When Be2TeS (I-42d) is calculated with Boltzmann equation in r²SCAN+rVV10, the share of the lattice thermal conductivity that is tunnelling between modes at 300 K by the Boltzmann equation in r2SCAN is 0.42 %, the ratio of the best direction's lattice thermal conductivity to the worst's at 300 K by the Boltzmann equation in r2SCAN is 1.11, the lattice thermal conductivity in its worst direction at 300 K by the Boltzmann equation in r2SCAN is 32.00 W/(m K), the mean width of the phonons, as a share of their frequency, at 300 K by the Boltzmann equation in r2SCAN is 0.38 % and the mean lattice thermal conductivity in r2SCAN with dispersion forces at 300 K is 33.14 W/(m K).

We ran Boltzmann equation in r²SCAN on Sc2GeTe (R-3m, No. 166) and found that its share of the lattice thermal conductivity that is tunnelling between modes at 300 K by the Boltzmann equation in r2SCAN is 0.98 % and its mean width of the phonons, as a share of their frequency, at 300 K by the Boltzmann equation in r2SCAN is 0.83 %.

When Li4SrP2 (R-3m, No. 166) is calculated with Boltzmann equation in r²SCAN+rVV10 (remark: relaxed again to a volume 8% larger than its try's), the share of the lattice thermal conductivity that is tunnelling between modes at 300 K by the Boltzmann equation in r2SCAN is 5.52 %, the ratio of the best direction's lattice thermal conductivity to the worst's at 300 K by the Boltzmann equation in r2SCAN is 1.48, the lattice thermal conductivity in its worst direction at 300 K by the Boltzmann equation in r2SCAN is 3.03 W/(m K), the mean width of the phonons, as a share of their frequency, at 300 K by the Boltzmann equation in r2SCAN is 2.17 % and the mean lattice thermal conductivity in r2SCAN with dispersion forces at 300 K is 4 W/(m K).

When CoV2Se4 (C2/m, No. 12) is calculated with Boltzmann equation in r²SCAN, the share of the lattice thermal conductivity that is tunnelling between modes at 300 K by the Boltzmann equation in r2SCAN is 4.15 % and the mean width of the phonons, as a share of their frequency, at 300 K by the Boltzmann equation in r2SCAN is 1.53 %.

We ran Boltzmann equation in r²SCAN on NdSiBO5 (P31, No. 144) and found that its share of the lattice thermal conductivity that is tunnelling between modes at 300 K by the Boltzmann equation in r2SCAN is 8.13 %, its ratio of the best direction's lattice thermal conductivity to the worst's at 300 K by the Boltzmann equation in r2SCAN is 1.62, its lattice thermal conductivity in r2SCAN at 300 K in the worst direction is 3.78 W/(m K), its mean width of the phonons, as a share of their frequency, at 300 K by the Boltzmann equation in r2SCAN is 1.52 % and its mean lattice thermal conductivity at 300 K by the Boltzmann equation in r2SCAN is 4.56 W/(m K).

When Zn3TeS2 (Cc, No. 9) is calculated with Boltzmann equation in r²SCAN, the share of the lattice thermal conductivity that is tunnelling between modes at 300 K by the Boltzmann equation in r2SCAN is 1.07 %, the ratio of the best direction's lattice thermal conductivity to the worst's at 300 K by the Boltzmann equation in r2SCAN is 1.17, the lattice thermal conductivity in its worst direction at 300 K by the Boltzmann equation in r2SCAN is 12.53 W/(m K), the mean width of the phonons, as a share of their frequency, at 300 K by the Boltzmann equation in r2SCAN is 1.69 % and the mean lattice thermal conductivity at 300 K by the Boltzmann equation in r2SCAN is 13.52 W/(m K).

We ran Boltzmann equation in r²SCAN+rVV10 on Al2WSiON4 (P63mc, No. 186) and found that its share of the lattice thermal conductivity that is tunnelling between modes at 300 K by the Boltzmann equation in r2SCAN is 0.07 %, its ratio of the lattice thermal conductivity in r2SCAN with dispersion forces at 300 K in the best direction to that in the worst is 20.1, its lattice thermal conductivity in its worst direction at 300 K by the Boltzmann equation in r2SCAN is 9.54 W/(m K), its mean width of the phonons, as a share of their frequency, in r2SCAN with dispersion forces at 300 K is 0.2 % and its mean lattice thermal conductivity at 300 K by the Boltzmann equation in r2SCAN is 130.95 W/(m K).

When hexagonal perovskite Ba5Nb4O15 is calculated with Boltzmann equation in r²SCAN, the share of the lattice thermal conductivity that is tunnelling between modes at 300 K by the Boltzmann equation in r2SCAN is 19.65 %, the ratio of the lattice thermal conductivity in r2SCAN at 300 K in the best direction to that in the worst is 1.44, the lattice thermal conductivity in r2SCAN at 300 K in the worst direction is 2.04 W/(m K), the mean width of the phonons, as a share of their frequency, in r2SCAN at 300 K is 2.8 % and the mean lattice thermal conductivity at 300 K by the Boltzmann equation in r2SCAN is 2.63 W/(m K).

When Na2Zn2O3 (P43212, No. 96) is calculated with Boltzmann equation in r²SCAN, the share of the lattice thermal conductivity that is tunnelling between modes at 300 K by the Boltzmann equation in r2SCAN is 16.88 %, the ratio of the best direction's lattice thermal conductivity to the worst's at 300 K by the Boltzmann equation in r2SCAN is 1.04, the lattice thermal conductivity in its worst direction at 300 K by the Boltzmann equation in r2SCAN is 3.56 W/(m K), the mean width of the phonons, as a share of their frequency, in r2SCAN at 300 K is 3.4 % and the mean lattice thermal conductivity in r2SCAN at 300 K is 3.66 W/(m K).

We ran Boltzmann equation in r²SCAN on brizziite (NaSbO3) and found that its share of the lattice thermal conductivity that is tunnelling between modes at 300 K by the Boltzmann equation in r2SCAN is 2.30 %, its ratio of the lattice thermal conductivity in r2SCAN at 300 K in the best direction to that in the worst is 3.84, its lattice thermal conductivity in r2SCAN at 300 K in the worst direction is 3.09 W/(m K), its mean width of the phonons, as a share of their frequency, in r2SCAN at 300 K is 1.4 % and its mean lattice thermal conductivity at 300 K by the Boltzmann equation in r2SCAN is 8.96 W/(m K).

We ran Boltzmann equation in r²SCAN on Ba2RuO5 (I4mm, No. 107) and found that its share of the lattice thermal conductivity that is tunnelling between modes at 300 K by the Boltzmann equation in r2SCAN is 8.39 %, its ratio of the best direction's lattice thermal conductivity to the worst's at 300 K by the Boltzmann equation in r2SCAN is 1.22, its lattice thermal conductivity in its worst direction at 300 K by the Boltzmann equation in r2SCAN is 1.79 W/(m K), its mean width of the phonons, as a share of their frequency, at 300 K by the Boltzmann equation in r2SCAN is 3.50 % and its mean lattice thermal conductivity in r2SCAN at 300 K is 1.91 W/(m K).

We ran Boltzmann equation in r²SCAN on HoAlO3 (Pnma, No. 62) and found that its share of the lattice thermal conductivity that is tunnelling between modes at 300 K by the Boltzmann equation in r2SCAN is 4.74 %, its ratio of the lattice thermal conductivity in r2SCAN at 300 K in the best direction to that in the worst is 1.26, its lattice thermal conductivity in r2SCAN at 300 K in the worst direction is 10.0 W/(m K), its mean width of the phonons, as a share of their frequency, in r2SCAN at 300 K is 1.5 % and its mean lattice thermal conductivity at 300 K by the Boltzmann equation in r2SCAN is 11.53 W/(m K).

When B3 BeTe is calculated with Boltzmann equation in r²SCAN, the share of the lattice thermal conductivity that is tunnelling between modes at 300 K by the Boltzmann equation in r2SCAN is 0.23 %, the ratio of the best direction's lattice thermal conductivity to the worst's at 300 K by the Boltzmann equation in r2SCAN is 1.00, the lattice thermal conductivity in its worst direction at 300 K by the Boltzmann equation in r2SCAN is 77.79 W/(m K), the mean width of the phonons, as a share of their frequency, at 300 K by the Boltzmann equation in r2SCAN is 0.23 % and the mean lattice thermal conductivity in r2SCAN at 300 K is 77.8 W/(m K).

We ran Boltzmann equation in r²SCAN on Sr3Ga3TaSi2O14 (P321, No. 150) and found that its share of the lattice thermal conductivity that is tunnelling between modes at 300 K by the Boltzmann equation in r2SCAN is 26.17 %, its ratio of the best direction's lattice thermal conductivity to the worst's at 300 K by the Boltzmann equation in r2SCAN is 1.66, its lattice thermal conductivity in its worst direction at 300 K by the Boltzmann equation in r2SCAN is 1.44 W/(m K), its mean width of the phonons, as a share of their frequency, at 300 K by the Boltzmann equation in r2SCAN is 2.88 % and its mean lattice thermal conductivity in r2SCAN at 300 K is 1.76 W/(m K).

We ran Boltzmann equation in r²SCAN on NaNbO2 (P63/mmc, No. 194) and found that its share of the lattice thermal conductivity that is tunnelling between modes at 300 K by the Boltzmann equation in r2SCAN is 0.00 %, its ratio of the best direction's lattice thermal conductivity to the worst's at 300 K by the Boltzmann equation in r2SCAN is 4.79, its lattice thermal conductivity in r2SCAN at 300 K in the worst direction is 8.70 W/(m K), its mean width of the phonons, as a share of their frequency, at 300 K by the Boltzmann equation in r2SCAN is 0.90 % and its mean lattice thermal conductivity at 300 K by the Boltzmann equation in r2SCAN is 30.60 W/(m K).

We ran Boltzmann equation in r²SCAN on Ba3InN (C2/m, No. 12) and found that its share of the lattice thermal conductivity that is tunnelling between modes at 300 K by the Boltzmann equation in r2SCAN is 8.79 % and its mean width of the phonons, as a share of their frequency, in r2SCAN at 300 K is 5.7 %.